First-principles data

1. SrAuScTe3 [Cmcm]: r²SCAN+rVV10 crystal density 6.91 g/cm3
2. BiC<sub>2</sub>SbZr<sub>4</sub> [P-6m2]: r2SCAN width of the energy range where the principal components of Re ε differ in sign 0.00 eV, average interband dielectric loss factor ε″ over the 800–2500 nm band 30
3. CaNi<sub>2</sub>PSi [P4/nmm]: r2SCAN reflectance at a wavelength of 450 nm 39 %, reflectance at a wavelength of 550 nm 51 %, reflectance at a wavelength of 633 nm 55 %, reflectance at a wavelength of 650 nm 56 %
4. Cr2Se3 [P-1]: r2SCAN ΔH<sub>f</sub> -0.82 eV per atom [measured: Cr2Se3 (phase not stated): formation enthalpy = -268 kJ/mol (derived from transport rate data, chemical transport rates)]